DFT results

Ge₄SiSn₃ (P4̄3m)
functional: GFN1-xTB (tight binding)
cell volume V (8 atoms): 213.4 Å³

CSi₅ (P3m1)
functional: PBE
cell volume V: 101.8 Å³
number of formula units Z: 1
volume per atom: 16.96 Å³

CoK₂O₂ (Cmcm)
functional: r2SCAN+rVV10
cell volume V (Z = 4): 367.2 Å³

Ti3BBi (Cmcm)
functional: r2SCAN
cell volume V: 333.8 Å³
number of atoms in the cell: 20
volume per atom: 16.69 Å³

A-type Pr2O3 (P-3m1)
functional: SCAN
cell volume V: 78.95 Å³
number of formula units Z: 1
volume per atom: 15.79 Å³

C₂GeSi₂Sn (Imm2)
functional: r2SCAN
cell volume V: 177.7 Å³
number of formula units Z: 2
volume per atom: 14.81 Å³

GeInS₃ (P3̄1m)
functional: r2SCAN+rVV10
cell volume V: 224.9 Å³
number of atoms in the cell: 10

Sr2SnMnO6 (P-3m1)
functional: PBEsol
remark: not the ground state
cell volume V: 138.6 Å³
number of atoms in the cell: 10
volume per atom: 13.86 Å³

Ge₂O₆ScTa (Fm3̄m)
functional: PBE
cell volume V: 524.1 Å³
number of formula units Z: 4
volume per atom: 13.10 Å³

RbNi2S3 (R-3m)
functional: r2SCAN+rVV10
cell volume V (hexagonal axes, 36 atoms): 748.1 Å³
volume per atom: 20.78 Å³

Ag₂HgS₄Si (Pmn2₁)
functional: r2SCAN
cell volume V (16 atoms): 358.1 Å³
volume per atom: 22.38 Å³

HgS₂Sn (P6̄m2)
functional: rev-vdW-DF2
cell volume V (Z = 2): 255.3 Å³